At the RPBE level, Mo$_2$NbTi (No. 44) shows a unit cell volume (8 atoms) of 134.4 Å³. According to r²SCAN+rVV10, NbOBr$_3$ (No. 113) has a unit cell volume (20 atoms) of 520.4 Å³.